Formula; Symmetry; Method; Result
tetragonal Co5SiB2; I4/mcm, tetragonal; r2SCAN; "unscreened Drude plasma energy 3.54 eV; lowest bare plasma energy over all polarisations 3.38 eV; position of the lowest plasmon resonance 23.45 eV; solar absorptance of an opaque sample 44 %; visible transmittance T_vis at a film thickness of 10 nm 23 %; spectral extent of optical hyperbolicity 0.00 eV"
Ir3Au2In8; Cmmm; r2SCAN; "unscreened Drude plasma energy 4.77 eV; lowest bare plasma energy over all polarisations 4.56 eV; position of the lowest plasmon resonance 12.26 eV; plasmonic figure of merit −ε′/ε″ at 633 nm 0.22; solar absorptance of an opaque sample 40 %; visible transmittance T_vis at a film thickness of 10 nm 30 %"
tetragonal SrRhBN; P4/nmm, tetragonal; r2SCAN; "unscreened Drude plasma energy 4.43 eV; lowest bare plasma energy over all polarisations 0.57 eV; position of the lowest plasmon resonance 12.70 eV; solar absorptance of an opaque sample 47 %; visible transmittance T_vis at a film thickness of 10 nm 45 %; spectral extent of optical hyperbolicity 1.18 eV"
Mg2Ni3In; P63/mmc; r2SCAN; "unscreened Drude plasma energy 4.54 eV; lowest bare plasma energy over all polarisations 3.64 eV; position of the lowest plasmon resonance 13.38 eV; plasmonic figure of merit −ε′/ε″ at 633 nm 0.66; solar absorptance of an opaque sample 37 %; visible transmittance T_vis at a film thickness of 10 nm 34 %"